Simulation summary

Calculations on Sr2CuInO3Te (space group P4/nmm) with HISS+SOC yield a volume of the unit cell (Z = 2) of 285.5 Å³.
With RPBE+D3, we obtain for rock salt gallium(III) phosphide a unit cell volume (Z = 4) of 137.3 Å³.
Calculations on Al₆AsP₃Sb₂ (space group P3m1, No. 156) with revTPSS yield a cell volume V (Z = 1) of 284.7 Å³.
With PBE+U, we obtain for EuPt4Ge12 (space group Im-3) a unit cell volume of 671.2 Å³ and a number of atoms in the cell of 34.
Calculations on C₃Si₂Sn (space group P3m1, No. 156) with PBE yield a volume of the conventional unit cell of 76.46 Å³ and a number of atoms in the cell of 6.
With MS-B86bl, we obtain for LaN₄Y₃ (space group Pm-3m, No. 221) a volume of the conventional unit cell of 126.7 Å³, a number of formula units Z of 1 and a volume per atom of 15.84 Å³.
With MACE-MPA-0 (machine-learned potential), we obtain for AlGaIn₄Sb₆ (space group Pm, No. 6) a volume of the conventional unit cell of 406.8 Å³, a number of atoms in the cell of 12 and a volume per atom of 33.90 Å³.
With r2SCAN, we obtain for L12 LuPt₃ (space group Pm-3m, No. 221) a unit cell volume of 66.59 Å³ and a number of atoms in the cell of 4.